HSEsol run on tetragonal TiTlCsO3 (P4/nmm) finished: total magnetic moment per atom = 0.00 μB/atom
perturbation theory for the dielectric response (r2SCAN) run on tetragonal Al2BaTe4 (P4/nbm) finished: high-frequency dielectric constant ε∞ used in the polaron model = 6.17
r²SCAN run on monoclinic GaZr7 (C2/c) finished: √⟨v_F²⟩ = 1.91 10⁵ m/s
PBE run on tetragonal Ga2Ir2Ba (P4/nmm) finished: crystallographic density Dx = 10.69 g cm⁻³, energy above the lowest-energy combination of other phases = -11 meV/atom, cohesive energy of the solid = 4.81 eV/atom, DOS at the Fermi level = 0.51 per eV per atom
PBEsol run on tetragonal Al5AgMoW (P4/mmm) finished: GH = 94.75 GPa, Hill-averaged Young's modulus = 236.1 GPa, single-crystal elastic constant C11 = 247.7 GPa, single-crystal elastic constant C12 = 151.5 GPa, single-crystal elastic constant C13 = 77.57 GPa, single-crystal elastic constant C33 = 287.8 GPa
PBEsol run on GeSc2Te4, As_Te (6-fold site) in a sheet, 1 in every 16 substituted finished: workfunction = 5.70 eV
PBEsol run on zinc-blende CdTe (F-43m), +0.5% biaxial strain in the (001) plane finished: strain energy per atom = 0.131 meV/atom, direction-averaged in-plane stress σip (positive for tension) = 0.200 GPa
PBEsol run on hexagonal GaNbZrC (P-6m2) finished: resistivity of a square wire of width 8 nm at room temperature = 60.5 μΩ-cm